Computed values

Compound, Symmetry, Theory, Result
Na6MnS4, P63mc, r2SCAN, ΔH_f -1.27 eV atom⁻¹
YZn3, Pnma, r2SCAN, maximum ρλ over the transport axes 25.3 ×10⁻¹⁶ Ω m²